Computed values

We ran DFT-r2SCAN on Y2Ni4Ge3Si [P-4m2, No. 115] and found that its bulk resistivity times mean free path along the axis where the product is largest is 18.4 ×10⁻¹⁶ Ω m².
We ran DFT-HSE06 on KBa2WO6 [P2_1/c, No. 14] and found that its theoretical E_g is 0.7 eV.
We ran DFT-r2SCAN on La2ZrCo9 [R-3m] and found that its normalized volume derivative of the magnetic moment, (V/M)(dM/dV) is 0.93 and its bulk modulus (K) is 119 GPa.
When CaPtSi2 [P6_3/mmc, No. 194] is calculated with SOGGA, the lowest zone-centre optic mode frequency (negative when imaginary) is 66.35 1/cm.
We ran r²SCAN+rVV10 on a film of CuGaO2 (01-12) [R-3m] on TiO2 (100) [P4_2/mnm] and found that its work of separation is 0.847 J/m^2, its smallest cross-interface atomic separation is 1.91 Å and its dipole potential step across the interface is -0.711 eV.
We ran DFT-r2SCAN on LaScRhSi2 [I-4m2] and found that its volume per atom is 20 Å³/atom.
When interstitial O in Ca9CdO10 [C2/m] is calculated with r²SCAN with HSE06 band edges, the E(0/+) - E_VBM is 0.68 eV, the E_CBM - E(0/+) is 4.41 eV, the E(2−/0) - E_VBM is 3.32 eV and the E_CBM - E(2−/0) is 1.77 eV.
We ran r²SCAN+DMFT at 600 K with a fixed double counting on Co3H [P6_3/mmc, No. 194] and found that its T_vis of a 10 nm metal film from DMFT is 23 %, its band gap in the paramagnetic state (DMFT optics) is 0.0 eV, its ratio of DMFT to DFT optical spectral weight up to 0.5 eV is 72 %, its DMFT-calculated linear absorption coefficient for 5000 nm light is 46.4 per μm, its DMFT reflectance at 5000 nm is 92 % and its share of incident solar energy absorbed by a flat surface in DMFT is 27.9 %.
We ran DFT-r2SCAN on MnFeSn4 [P4/nbm] and found that its magnetization μ_0M (r2SCAN) is 0.00 T.
When Cr2B [Pnma] is calculated with DFT-r2SCAN, the mean Bader atomic volume of chromium is 9.5 Å^3 and the mean Bader atomic volume of boron is 9.6 Å^3.
When Ca2Ni4AgAs3 [P-4m2, No. 115] is calculated with r²SCAN+rVV10, the E_f is -0.6 eV atom⁻¹.
We ran r²SCAN+rVV10 shifted to the HSE06 gap on Li2TlInTe4 [I-4, No. 82] and found that its theoretical optical absorption onset relative to E_g is 0.10 eV, its direct absorption onset at α = 10 μm⁻¹ is 2.15 eV, its absorption coefficient at 589 nm from direct transitions is 8.1 per μm and its ideal PCE at 0.5 μm absorber thickness (direct transitions only) is 26.0 %.
We ran r²SCAN+rVV10 on SnSe [P2_1/m, No. 11] and found that its E_f is -0.5 eV atom⁻¹. In the lab, SnSe (Pnma) shows a formation enthalpy of -21.5 kcal/mol, or -0.466 eV/atom (298 K).
When Y3Co2Ge3 [Cmcm, No. 63] is calculated with DFT-r2SCAN (remark: without LO-TO splitting), the highest-frequency Γ mode without LO–TO splitting is 265 1/cm.
When HfZr2S6 [P-3m1, No. 164] is calculated with LAK, the directionally averaged hole effective mass (harmonic mean) is 0.268 m_e.
When Ag2IrF7 [C2/c, No. 15] is calculated with DFT-r2SCAN, the Ag-site V_zz is 5.10 ×10²¹ V/m² and the asymmetry parameter of the electric field gradient at Ag is 0.82.
When Co2Mn3O8 [Pmn2_1, No. 31] is calculated with r²SCAN+U and PBEsol+U, the elastic constant C11 is 351 GPa, the elastic constant C12 is 120 GPa, the elastic constant C13 is 99.2 GPa, the elastic constant C22 is 327 GPa, the elastic constant C23 is 102 GPa and the elastic constant C33 is 214 GPa.
We ran DFT-r2SCAN on NiPd4Zn5 [P4/mmm] and found that its mean net atomic charge of Ni from Bader analysis is -0.19 e, its mean net atomic charge of Pd from Bader analysis is -0.48 e and its mean net atomic charge of Zn from Bader analysis is 0.43 e.
We ran DFT-r2SCAN on the nickel interstitial in amorphous silicon-nitrogen-oxygen (40 at.% Si, 40 at.% N and 20 at.% O) (site-averaged) (remark: the same calculation in HSE06 failed its lab check in oxides; a learned potential made the glass) and found that its E(+/2+) - E_VBM is 0.04 eV and its E(0/+) - E_VBM is 1.73 eV.
We ran DFT-r2SCAN on TlIn2NpO8 [Cmmm] and found that its E_f is -1.9 eV atom⁻¹.
When Ca2SnS4 [Pnma, No. 62] (absolute temperature 300 K) is calculated with r²SCAN+rVV10, the lattice thermal conductivity along the a axis within a single 100 nm grain is 1.5 W/m-K, the κ_L along b in a single 100 nm grain is 2.5 W/m-K and the c-axis lattice thermal conductivity of a single 100 nm grain is 2.6 W/m-K.
We ran r²SCAN+rVV10 on a film of MoB (001) [I4_1/amd] on MgF2 (100) [P4_2/mnm] (remark: this method failed a lab check: work of separation) and found that its work of separation is 0.768 J/m^2.
We ran r²SCAN+rVV10 on Cs2ReCl6 [Fm-3m, No. 225] and found that its mean local plus induced spin moment per Re atom is 3 μ_B.
We ran r²SCAN with HSE06 band edges on the hydrogen interstitial in Ca2Pt3O8 [R-3m, No. 166] (remark: further charges may be stable) and found that its E(−/+) - E_VBM is 1.55 eV and its E_CBM - E(−/+) is 1.37 eV.
When ZnCdAt4 [P222_1, No. 17] (SL with (m, n) = (2, 2)) is calculated with DFT-r2SCAN, the mean separation ⟨d⟩ between cadmium and its 4 closest neighbors is 2.902 Å.
We ran DFT-r2SCAN on Ga2AlSn [R-3m, No. 166] and found that its elastic constant C11 is 75.7 GPa, its elastic constant C12 is 46.3 GPa, its elastic constant C13 is 39.5 GPa, its elastic constant C33 is 126 GPa, its elastic constant C44 is 30.6 GPa and its elastic constant C14 is 0.9 GPa.
When TlTeF5 [Pnma, No. 62] is calculated with r²SCAN+rVV10, the in-plane effective electron mass m*_e,∥ is 0.87 m_e, the n-type DOS effective mass is 2.3 m_e, the CB effective density of states at 300 K is 8.6e+19 cm^-3, the E_CB2 − E_CB1 is 0.00 eV, the hole eff. mass is 2.8 m_e and the hole eff. mass (in-plane) is 2.5 m_e.
When CuCd2F6 [P4_2/mnm, No. 136] is calculated with r²SCAN+U, the energy above hull (E_hull) is 57 meV/atom and the density is 5.40 g/cm3.
When ZrHgSe2 [R-3m, No. 166] is calculated with AM05, the volume per atom is 25 Å³/atom.
We ran r²SCAN with HSE06 band edges on a cobalt dopant on a germanium site in pseudowollastonite-type BaGeO3 (Wyckoff position 8f (0.12, 0.46, 0.25), at the chemical potential limit most favorable to the defect) and found that its formation energy E_f of the defect with charge +2 for a Fermi level at the top of the valence band is -0.65 eV, its formation energy E_f of the defect with charge -1 for a Fermi level at the top of the valence band is 3.51 eV and its formation energy E_f of the defect with charge -2 for a Fermi level at the top of the valence band is 8.43 eV.
When Sr3Ga3TaSi2O14 [P321, No. 150] is calculated with a learned potential, harmonic, on a structure that the potential relaxed and DFT didn't, the wavenumber of the lowest-lying q = 0 optical phonon computed with an ML potential (negative for an unstable mode) is 67 1/cm, the ML-potential frequency of the top Gamma-point phonon excluding the LO shift is 1011 1/cm, the lowest cell-doubling zone-boundary phonon frequency (MLIP, imaginary modes shown as negative) is 55 1/cm, the imaginary soft-mode frequency from an ML potential (most negative value, 0 if none) is 0 1/cm, the maximum phonon frequency (machine-learning potential) is 1057 1/cm and the average phonon frequency from a machine-learning interatomic potential is 404 1/cm.
We ran DFT-HSE06 on a tin dopant on a gallium site complexed with a tungsten dopant on an indium site in InGaZnO4 [P2/m, No. 10] (ordered alloy structure) (remark: Sn_Ga–W_In(+3) can rearrange into a lower defect) and found that its M_tot (q = +3) is 1 μ_B.